Calculated properties

| Crystal | Space group | System | Theory | Result |
|---|---|---|---|---|
| Cu4Au3Zn2 | P-1 | - | r2SCAN | real part ε<sub>1</sub> of the complex permittivity for 633 nm light -14; Im(ε) at 633 nm 4.8 |
| orthorhombic Au<sub>3</sub>P | Pmmn, no. 59 | - | HSE06 | calculated SOC-corrected band gap 0.00 eV |
| monoclinic C<sub>6</sub>H<sub>4</sub>Br<sub>2</sub>S<sub>3</sub> | P2<sub>1</sub>/c, no. 14 | - | r2SCAN+rVV10 | energy offset between the first and second valence bands 0.00 eV |
| ScAlCO(01-12) [R-3m] with a PbTe(100) [Fm-3m] overlayer | - | - | r2SCAN+rVV10 | work of separation (WoS) 0.51 J m-2; shortest nearest-neighbor distance across the interface 2.53 Å |
| SrRhPtGa2 | I-4m2 | - | r2SCAN | ρλ along the worst axis 20.7 ×10⁻¹⁶ Ω m² |
| YScAg2 | P4/mmm | on the lattice of YScCu2 | LDA | DOS within ~0.2 eV of E<sub>F</sub> 0.831 states/eV per atom; Fermi velocity averaged over the Fermi surface 3.980 10⁵ m/s |
| Ba2YAuO6 | Fm-3m | - | r2SCAN | formation energy per atom -2.32 eV atom⁻¹ |
| hexagonal Ga<sub>2</sub>NiZr<sub>6</sub> | P-62m, no. 189 | - | PBEsol | DOS within ~0.2 eV of E<sub>F</sub> 1.109 states/eV per atom |